Calculated properties

chalcopyrite silver aluminium selenide was studied in DFT-LDA, where its volume of the conventional unit cell (16 atoms) equals 375.8 Å³.
Within r²SCAN, HfZrW4 [F-43m] is found to have a volume of the conventional unit cell of 440.9 Å³, a number of formula units Z of 4 and a volume per atom of 18.37 Å³.
W2Mo2S5Te3 [P3m1] was studied in rev-vdW-DF2, where its volume of the unit cell (12 atoms) equals 244.4 Å³.
Within PET-OMat-S (machine-learned potential), ZrZnIn2 [P4/mmm] is found to have a unit cell volume (Z = 1) of 81.98 Å³.
Within HSE, HfTiZnGa [I-4m2] is found to have a volume of the unit cell of 135.0 Å³ and a number of atoms in the cell of 8.
HfZr3Si4 [Pm] was studied in SevenNet-0 (machine-learned potential), where its volume of the unit cell equals 141.3 Å³ and its number of formula units Z equals 1.
NaRb2TlCl6 [R-3] was studied in GGA-PBEsol, where its volume of the unit cell (hexagonal axes, 30 atoms) equals 866.1 Å³.
Within GGA-PBE, CaMg2Bi2 [P-3m1] is found to have a volume of the conventional unit cell (Z = 1) of 153.6 Å³.
Zn2Mn9O13 [P-1] was studied in r2SCAN+U, where its conventional cell volume equals 278.2 Å³, its number of atoms in the cell equals 24 and its volume per atom equals 11.59 Å³.
TaSiC2 [R3m] was studied in PET-MAD-S 1.6 (machine-learned potential), where its cell volume V (hexagonal axes, Z = 3) equals 146.6 Å³.
C15 YIr2 was studied in GGA-PBEsol, where its cell volume equals 420.7 Å³ and its number of atoms in the cell equals 24.
Within DFT-LDA, hcp Nb [P63/mmc] is found to have a conventional cell volume of 35.01 Å³ and a number of atoms in the cell of 2.
Within r²SCAN, K2HgIn6 [P-3m1] is found to have a volume of the unit cell (9 atoms) of 263.2 Å³.
Within r2SCAN+rVV10, Zr2IrCo3 [R-3m] is found to have a cell volume V (hexagonal axes) of 254.0 Å³ and a number of atoms in the cell of 18.
CuZnAs2O7 [P21/c] was studied in r²SCAN, where its unit cell volume (Z = 4) equals 531.1 Å³.
Within r²SCAN, Zr3Ti2Ga3 [P63/mcm] is found to have a cell volume of 298.9 Å³ and a number of formula units Z of 2.
TaHf2S4Te2 [Cm] was studied in HSE06+D3(BJ), where its volume of the conventional unit cell equals 403.8 Å³ and its number of atoms in the cell equals 18.
Within r²SCAN, NaTaF6 [P42/mcm] is found to have a cell volume of 218.8 Å³ and a number of atoms in the cell of 16.
Pt3Pd3GeSi2 [P-62m] was studied in GGA-PBE, where its unit cell volume (9 atoms) equals 136.2 Å³ and its volume per atom equals 15.13 Å³.
Within r²SCAN, NbNi2 [I4/mmm] is found to have a cell volume V (Z = 2) of 77.94 Å³.
Within GGA-PBEsol, MnPtPdNi5 [P4/mmm] is found to have a unit cell volume (Z = 1) of 94.40 Å³ and a volume per atom of 11.80 Å³.
SrCu3InTe4 [Ama2] was studied in GGA-PBEsol, where its unit cell volume equals 968.3 Å³ and its number of formula units Z equals 4.
Cd3Zn2SeTe4 [Cm] was studied in Stillinger-Weber (force field), where its unit-cell volume (20 atoms) equals 607.2 Å³ and its volume per atom equals 30.36 Å³.
Sc2HfO5 [C2/c] was studied in r²SCAN, where its conventional cell volume equals 394.9 Å³, its number of atoms in the cell equals 32 and its volume per atom equals 12.34 Å³.